{"compound": "tetragonal CaIn6Ge2", "space_group": "P4/mmm, no. 123", "system": "no spin", "method": "r2SCAN", "V/N [Å^3/atom]": 25.5}
{"compound": "hexagonal ThCd2", "space_group": "P6/mmm, no. 191", "method": "r2SCAN", "net magnetic moment μ [μB/atom]": 0.00}
{"compound": "cubic Rb2CaMgF6", "space_group": "Fm-3m, no. 225", "method": "PBE", "density ρ [g/cm3]": 3.62, "signed distance to the hull of all other phases (positive above) [meV per atom]": -9, "cohesive energy of the solid [eV atom⁻¹]": 4.54}
{"compound": "tetragonal ScGa2AlN4", "space_group": "P-42m, no. 111", "method": "rSCAN", "directionally averaged hole effective mass (harmonic mean) [m₀]": 1.624}
{"compound": "cubic Zn4SBr6", "space_group": "F-43m, no. 216", "method": "r²SCAN+rVV10", "density ρ [g/cm3]": 3.95, "signed distance to the hull of all other phases (positive above) [meV per atom]": 26, "cohesive energy of the solid [eV atom⁻¹]": 2.68}
{"compound": "triclinic TiTaH7As4O18", "space_group": "P1, no. 1", "method": "r2SCAN", "density ρ [g/cm3]": 3.99}
{"compound": "InSe", "space_group": "R-3m", "method": "HSE06", "calculated smallest direct gap [eV]": 1.11, "experiment": "InSe (layered): smallest direct gap 1.42 eV (optical)"}
{"compound": "CrNbS2Cl4", "space_group": "Fdd2", "method": "PBE", "density ρ [g/cm3]": 2.96, "signed distance to the hull of all other phases (positive above) [meV per atom]": 112, "cohesive energy of the solid [eV atom⁻¹]": 3.89}
{"compound": "YCl3", "space_group": "P63/m", "system": "-2.4% uniaxial strain along [0001]", "method": "HSE06@PBE", "calculated direct band gap [eV]": 5.314}
{"compound": "orthorhombic LuOBr", "space_group": "Pmmn, no. 59", "method": "r²SCAN+D4", "density ρ [g/cm3]": 6.58}
{"compound": "orthorhombic Zr3SiO8", "space_group": "Cmmm, no. 65", "system": "bismuth atom occupying a zirconium lattice site (site 2 of 2), 1 in 6", "method": "HSE06", "remark": "doubtful", "net spin magnetic moment per cell [μ_B]": 0.000, "largest atomic spin magnetic moment [μ_B]": 0.000}
{"compound": "orthorhombic Cs2MgBr4", "space_group": "Pnma, no. 62", "method": "r²SCAN+rVV10", "V/N [Å^3/atom]": 38.2}